Formula; Symmetry; Functional; Remark; Result
CuAu-type MgIn; -; MACE-MPA-0 (machine-learned potential); -; "unit cell volume 47.07 Å³; number of formula units Z 1; volume per atom 23.54 Å³"
HfAgGe₂ (hafnium silver germanide); P4/nmm, No. 129; HSE03; -; volume of the unit cell (8 atoms) 142.8 Å³
La₃Si₂N₃O₄; Immm, No. 71; PET-OMAD-S (machine-learned potential); -; "unit cell volume 286.1 Å³; number of formula units Z 2"
Ti₂C (titanium carbide); P3̄m1, No. 164; HSE06 hybrid DFT; -; "volume of the unit cell (3 atoms) 39.28 Å³; volume per atom 13.09 Å³"
intermetallic Pt₅Cd; Cmmm, No. 65; r2SCAN+rVV10; -; "unit cell volume 187.0 Å³; number of formula units Z 2; volume per atom 15.58 Å³"
BeAl; P-6m2; revPBE; -; unit cell volume (2 atoms) 25.94 Å³
KHfCl₃ (potassium hafnium chloride); P6₃/mmc, No. 194; TM; -; "unit cell volume 248.9 Å³; number of atoms in the cell 10; volume per atom 24.89 Å³"
YFeGe (yttrium iron germanide); P4/nmm, No. 129; GGA-PBEsol; -; unit cell volume (Z = 2) 106.3 Å³
Pb₃Si₅ (lead silicide); I4̄2m, No. 121; GGA-PBEsol; -; "conventional cell volume 426.9 Å³; number of formula units Z 2"
intermetallic KCo₂Zn₉; P6/mmm, No. 191; MACE-MPA-0 (machine-learned potential); -; volume of the unit cell (Z = 1) 217.7 Å³
CsKPt₃Se₄ (cesium potassium platinum selenide); Fmm2, No. 42; SevenNet-l3i5 (machine-learned potential); -; "conventional cell volume 1114 Å³; number of formula units Z 4; volume per atom 30.94 Å³"
SrZnSi; P63/mmc; HSE06 hybrid DFT; -; cell volume V (Z = 2) 144.7 Å³
ZrWO₄ (zirconium tungsten oxide); P1̄, No. 2; r2SCAN meta-GGA; -; cell volume (Z = 2) 139.7 Å³
TeMoO₆; P4mm, No. 99; GGA-PBEsol; doubtful; unit cell volume (8 atoms) 109.3 Å³
Ga₂SSe₂; Cc, No. 9; optB88-vdW; -; "unit cell volume 500.1 Å³; number of atoms in the cell 20; volume per atom 25.01 Å³"
spinel CdAl2O4; Fd-3m; revPBE; -; "unit cell volume 619.2 Å³; number of formula units Z 8"